## Sn3W(PO4)6 [#146]
DFT-r2SCAN results
elastic constant (C15): -1.4 GPa

## praseodymium oxybromide [#129]
DFT-HSE06 results
remark: 4f levels left out
calculated band gap: 5.70 eV

## Hf5TiSn2 [#139]
DFT-r2SCAN results
density: 11.66 g/cm³
mean distance to the nearest neighbour: 3.095 Å
lattice constant a: 6.192 Å
lattice constant c: 8.750 Å
mean distance from Hf to its 12 nearest neighbours: 3.095 Å

## TiNb3Al2C2 [#156]
DFT-r2SCAN results
plasma frequency: 3.53 eV
rms Fermi velocity: 4.17 ×10⁵ m/s
resistivity times mean free path: 19.0 ×10⁻¹⁶ Ω m²
lowest plasma frequency: 1.86 eV
highest plasma frequency: 4.11 eV
resistivity times mean free path along best axis: 14.6 ×10⁻¹⁶ Ω m²